First-principles data

LiCuCrF6 in No. 15; r2SCAN+U; mean electron mass: 5.80 m_e
HfSnSe3 in No. 62, temperature: 600, bands: hse06, carriers: electrons, doping: 19; phonons at Γ and the response to a field (r2SCAN+rVV10); static permittivity, as AMSET was given it: 21.0; polar phonon's effective energy: 18 meV
BaAuAl in No. 198; r2SCAN (remark: metallic, and in good metals electrons carry most of the heat); bulk over shear modulus: 2.58; longitudinal sound speed: 3.32 km/s; transverse sound speed: 1.68 km/s; mean sound speed: 1.88 km/s; Debye temperature: 183 K; minimum lattice thermal conductivity: 0.40 W/(m K)
Ca16La7AlSb8O48 in P1; r2SCANh; net moment: 0.00 μB/atom